Simulation summary

When Ag2ZnSiTe4 (I-42m) (at 300 K) is calculated with r²SCAN+rVV10, the phonon frequency below which 50% of the heat is carried for a grain size of 100 nm is 39 cm-1 and the phonon frequency below which 90% of the heat is carried for a grain size of 100 nm is 91 cm-1.
We ran r²SCAN+U on Mn3ZnO7 (R-3, #148) (at T = 600 K) and found that its phonon frequency below which 50% of the heat is carried for a grain size of 100 nm is 84 cm-1 and its phonon frequency below which 90% of the heat is carried for a grain size of 100 nm is 256 cm-1.
We ran r²SCAN+rVV10 on SiAsSe3 (R-3, #148) (at T = 300 K) and found that its phonon frequency below which 50% of the heat is carried for a grain size of 100 nm is 42 cm-1 and its phonon frequency below which 90% of the heat is carried for a grain size of 100 nm is 113 cm-1.
We ran r²SCAN+U on VTiF6 (R-3, #148) (at T = 600 K) and found that its phonon frequency below which 50% of the heat is carried for a grain size of 100 nm is 100 cm-1 and its phonon frequency below which 90% of the heat is carried for a grain size of 100 nm is 343 cm-1.
When Zr2La2O5S2 (I4/mmm, #139) (at T = 600 K) is calculated with DFT-r2SCAN, the phonon frequency below which 50% of the heat is carried for a grain size of 100 nm is 75 cm-1 and the phonon frequency below which 90% of the heat is carried for a grain size of 100 nm is 312 cm-1.
When Sr2NCl (R-3m, #166) (at T = 300 K) is calculated with DFT-r2SCAN, the phonon frequency below which 50% of the heat is carried for a grain size of 100 nm is 85 cm-1 and the phonon frequency below which 90% of the heat is carried for a grain size of 100 nm is 152 cm-1.
When AgBiO2 (P21/m) (at 600 K) is calculated with r²SCAN+rVV10, the phonon frequency below which 50% of the heat is carried for a grain size of 100 nm is 43 cm-1 and the phonon frequency below which 90% of the heat is carried for a grain size of 100 nm is 265 cm-1.
We ran r²SCAN+rVV10 on SiAsSe (Pnna) (at 300 K) and found that its phonon frequency below which 50% of the heat is carried for a grain size of 100 nm is 53 cm-1 and its phonon frequency below which 90% of the heat is carried for a grain size of 100 nm is 135 cm-1.
When Y4C3 (I-43d, #220) (at T = 600 K) is calculated with DFT-r2SCAN, the phonon frequency below which 50% of the heat is carried for a grain size of 100 nm is 121 cm-1 and the phonon frequency below which 90% of the heat is carried for a grain size of 100 nm is 230 cm-1.
When ScAgP2O7 (P2_1/c, #14) (at T = 300 K) is calculated with DFT-r2SCAN, the phonon frequency below which 50% of the heat is carried for a grain size of 100 nm is 147 cm-1.
We ran DFT-r2SCAN on InGd3O6 (Cmc2_1, #36) (at T = 600 K) and found that its phonon frequency below which 50% of the heat is carried for a grain size of 100 nm is 55 cm-1 and its phonon frequency below which 90% of the heat is carried for a grain size of 100 nm is 200 cm-1.
When SnCdAg2Te4 (I-42m, #121) (at T = 300 K) is calculated with r²SCAN+rVV10, the phonon frequency below which 50% of the heat is carried for a grain size of 100 nm is 30 cm-1 and the phonon frequency below which 90% of the heat is carried for a grain size of 100 nm is 81 cm-1.
We ran r²SCAN+U on double perovskite MnCoNd2O6 (at T = 300 K) and found that its phonon frequency below which 50% of the heat is carried for a grain size of 100 nm is 71 cm-1 and its phonon frequency below which 90% of the heat is carried for a grain size of 100 nm is 242 cm-1.
We ran DFT-r2SCAN on GaPO3S (P1, #1) (at T = 600 K) and found that its phonon frequency below which 50% of the heat is carried for a grain size of 100 nm is 62 cm-1.
When MnRuSe2 (P-4m2) (at 600 K) is calculated with r²SCAN+rVV10, the phonon frequency below which 50% of the heat is carried for a grain size of 100 nm is 52 cm-1 and the phonon frequency below which 90% of the heat is carried for a grain size of 100 nm is 110 cm-1.
When ZrMg4N4 (P-1, #2) (at T = 300 K) is calculated with DFT-r2SCAN, the phonon frequency below which 50% of the heat is carried for a grain size of 100 nm is 91 cm-1 and the phonon frequency below which 90% of the heat is carried for a grain size of 100 nm is 260 cm-1.